We ran r²SCAN+U on BiCoSbO6 [P42nm] and found that its G-modulus is 78.8 GPa, its Young's modulus (Y) is 205 GPa, its Poisson's ratio ν is 0.30, its crystallographic density D_x is 7.45 g/cc, its bulk modulus is 168 GPa and its universal elastic anisotropy (A_U) is 1.5.

We ran PET-MAD-S 1.6 (machine-learned potential) on Zn2PBr [I-42d] and found that its formation energy per atom is -0.63 eV atom⁻¹.